When the scandium boride Sc₅B₆ in P-6m2 is calculated with LDA, the average volume per atom is 12 A^3/atom.
When ordered In₀.₇₅Al₀.₂₅As in Pm is calculated with LAK, the hole eff. mass (directional harmonic avg.) is 0.141 m0.